Task: estimate the r²SCAN result for Ni9Ga2Al (P4/mmm).
Answer: average atomic basin volume of nickel from Bader analysis 11.7 Å3, average atomic basin volume of gallium from Bader analysis 10.9 Å3 and average atomic basin volume of aluminum from Bader analysis 5.0 Å3

Q: What does HSE06 give for In2ZrBr6 (P4/mnc)?
A: The calculated electronic band gap is 2.91 eV.